| Compound | Space group | Method | Result |
|---|---|---|---|
| CaCdGe | P-62m | DFT (r2SCAN) | field gradient Vzz (Ca) 1.57 ×10²¹ V/m²; field gradient's asymmetry (Ca) 0.60; quadrupole coupling size (Ca) 1.55 MHz; highest NQR line (Ca) 0.319 MHz; field gradient Vzz (Cd) -4.62 ×10²¹ V/m²; field gradient's asymmetry (Cd) 0.49 |
| C4H7NO4 | C2/c | r2SCAN+rVV10 | field gradient Vzz (N) 2.58 ×10²¹ V/m²; field gradient's asymmetry (N) 0.17; quadrupole coupling size (N) 1.27 MHz; highest NQR line (N) 1.01 MHz |
| BaPtSi | P21/c | DFT (r2SCAN) | field gradient Vzz (Ba) -6.08 ×10²¹ V/m²; field gradient's asymmetry (Ba) 0.80; quadrupole coupling size (Ba) 34.7 MHz; highest NQR line (Ba) 19.1 MHz; field gradient Vzz (Si) -3.53 ×10²¹ V/m²; field gradient's asymmetry (Si) 0.73 |
| CuScS2 | P2/m | DFT (r2SCAN) | field gradient Vzz (Cu) 1.26 ×10²¹ V/m²; field gradient's asymmetry (Cu) 0.37; quadrupole coupling size (Cu) 6.70 MHz; highest NQR line (Cu) 3.43 MHz |
| RaSbO2Br | Cmcm | DFT (r2SCAN) | field gradient Vzz (O) 6.89 ×10²¹ V/m²; field gradient's asymmetry (O) 0.67; quadrupole coupling size (O) 4.27 MHz; highest NQR line (O) 1.19 MHz; field gradient Vzz (Br) 2.45 ×10²¹ V/m²; field gradient's asymmetry (Br) 0.84 |
| barium nitride Ba3N2 | P-3m1 | r2SCAN+rVV10 | field gradient Vzz (N) 0.06 ×10²¹ V/m²; field gradient's asymmetry (N) 0.00; quadrupole coupling size (N) 0.032 MHz; highest NQR line (N) 0.024 MHz |
| intermetallic La7Ru2Ga2 | Imm2 | DFT (r2SCAN) | field gradient Vzz (Ga) -1.94 ×10²¹ V/m²; field gradient's asymmetry (Ga) 0.60; quadrupole coupling size (Ga) 8.02 MHz; highest NQR line (Ga) 4.24 MHz |
| Y6C2Se2S | C2/m | DFT (r2SCAN) | field gradient Vzz (C) -0.13 ×10²¹ V/m²; field gradient's asymmetry (C) 0.17; field gradient Vzz (Se) -1.03 ×10²¹ V/m²; field gradient's asymmetry (Se) 0.47; field gradient Vzz (S) 0.69 ×10²¹ V/m²; field gradient's asymmetry (S) 0.99 |
| Ca2La3Ni2 | C2/m | DFT (r2SCAN) | field gradient Vzz (Ca) 2.72 ×10²¹ V/m²; field gradient's asymmetry (Ca) 0.31; quadrupole coupling size (Ca) 2.68 MHz; highest NQR line (Ca) 0.570 MHz; field gradient Vzz (Ni) -2.93 ×10²¹ V/m²; field gradient's asymmetry (Ni) 0.79 |
| intermetallic LaNiCu2 | R3m | DFT (r2SCAN) | field gradient Vzz (La) -9.70 ×10²¹ V/m²; field gradient's asymmetry (La) 0.00; quadrupole coupling size (La) 48.3 MHz; highest NQR line (La) 10.4 MHz; field gradient Vzz (Ni) 5.04 ×10²¹ V/m²; field gradient's asymmetry (Ni) 0.00 |
| Hg2NiTeO6 | R-3 | r2SCAN+U | field gradient Vzz (Ni) -0.45 ×10²¹ V/m²; field gradient's asymmetry (Ni) 0.08; quadrupole coupling size (Ni) 1.77 MHz; highest NQR line (Ni) 0.884 MHz; field gradient Vzz (Te) -0.42 ×10²¹ V/m²; field gradient's asymmetry (Te) 0.01 |
| intermetallic Sr2PdIn2Sn4 | I4/mmm | DFT (r2SCAN) | field gradient Vzz (Sr) -1.16 ×10²¹ V/m²; field gradient's asymmetry (Sr) 0.00; quadrupole coupling size (Sr) 8.56 MHz; highest NQR line (Sr) 1.43 MHz; field gradient Vzz (In) -5.62 ×10²¹ V/m²; field gradient's asymmetry (In) 0.00 |
| intermetallic Ta2NbAu | Cmmm | DFT (r2SCAN) | field gradient Vzz (Ta) -9.22 ×10²¹ V/m²; quadrupole coupling size (Ta) 707 MHz; highest NQR line (Ta) 151 MHz; field gradient Vzz (Nb) -3.34 ×10²¹ V/m²; field gradient's asymmetry (Nb) 0.18 |
| ordered Ag3AuSe1.5S0.5 | C2 | DFT (r2SCAN) | field gradient Vzz (S) 2.61 ×10²¹ V/m²; field gradient's asymmetry (S) 0.07; quadrupole coupling size (S) 4.37 MHz; highest NQR line (S) 2.19 MHz |
| gadolinium iridium germanide GdIrGe | Pnma | DFT (r2SCAN) | field gradient Vzz (Gd) -5.74 ×10²¹ V/m²; field gradient's asymmetry (Gd) 0.96; quadrupole coupling size (Gd) 176 MHz; highest NQR line (Gd) 101 MHz; field gradient Vzz (Ge) 4.20 ×10²¹ V/m²; field gradient's asymmetry (Ge) 0.15 |
| ordered PtBr0.5Cl0.5 | R3m | r2SCAN+rVV10 | field gradient Vzz (Br) -2.06 ×10²¹ V/m²; field gradient's asymmetry (Br) 0.00; quadrupole coupling size (Br) 15.4 MHz; highest NQR line (Br) 7.69 MHz; field gradient Vzz (Cl) -3.40 ×10²¹ V/m²; field gradient's asymmetry (Cl) 0.00 |